Pb3Zn2S3Te2 (space group R3m); HSE06; formation enthalpy: -0.4 eV per atom
MgCdSi2As4(001) slab (space group I-4, no. 82), terminated by a half-occupied layer of CdSi over 2 As; r2SCAN; mean surface excess energy per unit area: 0.91 J m-2; depth of empty surface states below the conduction band minimum: 0.62 eV; mean surface stress (fxx + fyy)/2 (tension positive): 1.2 N/m
MgMnZrS4 (space group Imma, no. 74); r2SCAN+U and PBEsol+U; low-frequency dielectric constant: 24
Ag6PaCl12 (space group R-3); r2SCAN+rVV10; ωp: 0.97 eV; Fermi-surface rms average of vF: 1.29 ×10⁵ m/s; product of resistivity and mean free path: 75.3 ×10⁻¹⁶ Ω m²; smallest principal plasma frequency: 0.24 eV; max. plasma freq.: 1.18 eV; best-axis ρλ: 52.0 ×10⁻¹⁶ Ω m²
beta-HgB4O7; r2SCAN; ferroelectric switching barrier (upper bound): 213 meV per atom; potential-well depth of the polar phase (upper limit): 89.2 meV per atom; intrinsic coercive field Ec (upper bound): 96.2 MV/cm; energy difference ΔE (non-polar reference minus polar structure): 89.2 meV per atom
LaMg2Zn3 (space group P6/mmm, no. 191); r2SCAN; interband part of Im ε(ω) at a photon energy of 0.5 eV: 69; interband part of Im ε(ω) at a photon energy of 0.75 eV: 40; interband part of Im ε(ω) at a photon energy of 1 eV: 33; interband part of Im ε(ω) at a photon energy of 1.25 eV: 25; interband part of Im ε(ω) at a photon energy of 1.5 eV: 34; interband part of Im ε(ω) at a photon energy of 2 eV: 30
W5N6 (space group P63/mcm); r2SCAN; average on-site harmonic force constant for tungsten: 533 N/m; average on-site harmonic force constant for nitrogen: 292 N/m
Ce2TiTaN5 (space group Cmc21); r2SCAN; formation enthalpy: -1.6 eV per atom
CoMo2S4 (space group C2/c, no. 15); r2SCAN; formation enthalpy: -0.8 eV per atom
MgHfSiO5 (space group C2/c, no. 15); PBEsol (remark: without LO-TO splitting); maximum zone-center phonon frequency (no LO-TO splitting): 977 cm⁻¹
Hf2NbSe3Te3 (space group P3m1), +2% biaxial strain in the (0001) plane, other dimensions held; LDA; D(E) averaged from about 0.2 eV below to about 0.2 eV above EF: 0.478 states/eV per atom
Ga7AlP7As (space group Cm, no. 8), Ge-for-P substitution (site 1 of 7), 1-in-14 replacement; r2SCAN; unit-cell edge length a: 25.62 Å; lattice constant b: 3.890 Å; unit-cell parameter c: 6.688 Å; doped-site bond distance d_avg, averaged over the 4 nearest neighbours: 2.422 Å; lattice volume change on a per-atom basis: 0.833 %